Calculated properties

Ba$_6$RhPt (space group Amm2) was studied in r2SCAN+rVV10, where its cell volume V equals 684.3 Å³ and its number of atoms in the cell equals 16. Within r2SCAN0, LiLuF4 (space group I41/a) is found to have a unit cell volume (Z = 4) of 271.4 Å³. Within DFT-PBEsol, LiVO$_3$ (space group Cm) is found to have a volume of the unit cell of 153.0 Å³, a number of atoms in the cell of 10 and a volume per atom of 15.30 Å³. SrNi2BiP (space group I4mm) was studied in DFT-PBEsol, where its unit cell volume equals 195.9 Å³ and its number of atoms in the cell equals 10. Hf$_3$Rh (space group Cmcm) was studied in DFT-PBEsol, where its unit-cell volume equals 308.4 Å³, its number of atoms in the cell equals 16 and its volume per atom equals 19.28 Å³. Within MACE-MPA-0 (machine-learned potential), Sr$_8$TiRuO$_{12}$ (space group R$\bar{3}$) is found to have a volume of the conventional unit cell (hexagonal axes) of 1006 Å³, a number of atoms in the cell of 66 and a volume per atom of 15.25 Å³. Within DFT-r2SCAN, ilmenite-type MgSnO$_3$ (space group R$\bar{3}$) is found to have a volume of the conventional unit cell (hexagonal axes) of 338.7 Å³ and a number of atoms in the cell of 30. Within DFT-PBEsol, AgZn2 (space group P-3m1) is found to have a unit cell volume of 44.92 Å³ and a number of atoms in the cell of 3.